Calculated properties

Compound	Space group	expt.	Functional	Result
CsTe4	P21/c, monoclinic	-	r²SCAN+rVV10	shear modulus 7.7 GPa; Young's modulus 20.2 GPa; Poisson's coefficient ν 0.31; ρ 5.27 g/cm3; K 17.5 GPa; universal anisotropy index A^U 2.2
Ag3SI	R3	Ag3SI (β, Pm-3m): density = 6.86 g/cm³ (single crystal, measured density)	r²SCAN	shear modulus 11.0 GPa; Young's modulus 30.6 GPa; Poisson's coefficient ν 0.39; ρ 6.78 g/cm3; K 47.0 GPa; universal anisotropy index A^U 0.26
Rh3Zn2Al	Cmmm	-	r²SCAN	shear modulus 98 GPa; Young's modulus 253 GPa
CoRhGa6	Cmmm, orthorhombic	-	r²SCAN	shear modulus 64 GPa; Young's modulus 160 GPa
YSb3Te6	P21/m, monoclinic	-	r²SCAN+rVV10	shear modulus 12 GPa; Young's modulus 32 GPa
Ni3Ge	I4/mmm, tetragonal	-	r²SCAN	shear modulus 73.4 GPa; Young's modulus 198 GPa; Poisson's coefficient ν 0.35; ρ 9.35 g/cm3; K 214 GPa; universal anisotropy index A^U 0.88
NaSn2Cl5	Pnnm, orthorhombic	-	r²SCAN+rVV10	shear modulus 10.4 GPa; Young's modulus 26.2 GPa; Poisson's coefficient ν 0.26; ρ 3.48 g/cm3; K 17.7 GPa; universal anisotropy index A^U 0.74
NbVCo	Amm2, orthorhombic	-	r²SCAN	shear modulus 72 GPa; Young's modulus 193 GPa
FeAl2(PO4)3	P1	-	r²SCAN+U	shear modulus 24.2 GPa; Young's modulus 42.2 GPa; Poisson's coefficient ν -0.13; ρ 2.44 g/cm3; K 11.1 GPa; universal anisotropy index A^U 1.1
GaAl2SnSe6	C2/c, monoclinic	-	r²SCAN+rVV10	shear modulus 11.0 GPa; Young's modulus 27.7 GPa; Poisson's coefficient ν 0.25; ρ 4.36 g/cm3; K 16.3 GPa; universal anisotropy index A^U 1.3
neodymium aluminum borate (NdAl3(BO3)4)	R32, rhombohedral	density = 4.15 g/cm³ (huntite, from lattice constants)	r²SCAN	shear modulus 86.7 GPa; Young's modulus 227 GPa; Poisson's coefficient ν 0.31; ρ 4.15 g/cm3; K 191 GPa; universal anisotropy index A^U 0.67
Li2NiMo3N6	P6322, hexagonal	-	r²SCAN	shear modulus 109 GPa; Young's modulus 277 GPa